First-principles data

NaCl-type SnS | SevenNet-0 (machine-learned potential) | cell volume (Z = 4) 200.2 Å³ | volume per atom 25.02 Å³
CdAs4 [P41212] | r2SCAN+rVV10 | cell volume 482.6 Å³ | number of atoms in the cell 20
H-phase Ti2AlC | PET-MAD-S 1.6 (machine-learned potential) | cell volume (Z = 2) 111.1 Å³ | volume per atom 13.89 Å³
Cs2NaFeH6 [P-3m1] | PET-OMat-S (machine-learned potential) | cell volume 192.2 Å³ | number of formula units Z 1
Sr2PdAg [#11] | r2SCAN | cell volume (8 atoms) 234.9 Å³
LaMnNi4 [#216] | r2SCAN | cell volume 346.6 Å³ | number of formula units Z 4
ordered MnCo2Ge0.75Si0.25 [#166] | r2SCAN | cell volume (hexagonal axes) 543.8 Å³ | number of atoms in the cell 48
LaPd2Ga [#194] | PBEsol | cell volume (Z = 2) 159.3 Å³
B2 ScCd | AM05 | cell volume (2 atoms) 41.75 Å³
ordered BaLaCuSe1.5S1.5 [#6] | PBEsol | cell volume 321.0 Å³ | number of atoms in the cell 12
CuGaTeSe [#24] | r2SCAN+rVV10 | cell volume 1160 Å³ | number of atoms in the cell 48 | volume per atom 24.17 Å³
Y2Pd2Cu [#12] | r2SCAN | cell volume 402.8 Å³ | number of formula units Z 4 | volume per atom 20.14 Å³
SrPbIn2I6 [#146] | r2SCAN+rVV10 | cell volume (hexagonal axes, Z = 3) 1366 Å³ | volume per atom 45.54 Å³
EuZn2P2 [#164] | r2SCAN+D4 | cell volume (5 atoms) 97.10 Å³
MoCoSi [Pnma] | r2SCAN | cell volume (Z = 4) 149.4 Å³ | volume per atom 12.45 Å³
TiNbN [#129] | PET-OMat-S (machine-learned potential) | cell volume (Z = 2) 77.66 Å³ | volume per atom 12.94 Å³
Cs3Tl2Cl5 [#123] | PET-MAD-S 1.6 (machine-learned potential) | cell volume 324.4 Å³ | number of atoms in the cell 10
BaHfP2O8 [#164] | PBEsol | cell volume (12 atoms) 177.4 Å³
BiSbSe3 [Pnma] | PBE | cell volume 600.6 Å³ | number of formula units Z 4
KCeO2 [#166] | r2SCAN+U | cell volume (hexagonal axes, Z = 3) 216.2 Å³ | volume per atom 18.02 Å³
Al2SnTe [#122] | r2SCAN | cell volume 485.6 Å³ | number of formula units Z 4
Nb8Au [#139] | GFN1-xTB (tight binding) | cell volume (Z = 2) 324.8 Å³ | volume per atom 18.04 Å³
Lu3SnC [#221] | optB88-vdW | cell volume (5 atoms) 106.4 Å³
Co2Ni [#15] | r2SCAN | cell volume (Z = 4) 128.3 Å³
Sc6As2Te3Se [#12] | r2SCAN | cell volume 550.3 Å³ | number of formula units Z 2
VAl2Fe [I4/mmm] | PBEsol | cell volume (Z = 2) 106.4 Å³
GeBr4 [#215] | r2SCAN+rVV10 | cell volume (5 atoms) 173.0 Å³
ScLaPt2Al2 [#164] | PBEsol | cell volume (Z = 1) 118.1 Å³
GaAl3N4 [Cm] | r2SCAN | cell volume 340.7 Å³ | number of formula units Z 4
LiSr2AgSb2 [#187] | r2SCAN+rVV10 | cell volume 167.5 Å³ | number of atoms in the cell 6 | volume per atom 27.91 Å³
C16H10Cl4O6Zn [P-1] | r2SCAN+rVV10 | cell volume 867.3 Å³ | number of formula units Z 2
Pr3Cu4Sn4 [Immm] | r2SCAN | cell volume (22 atoms) 487.5 Å³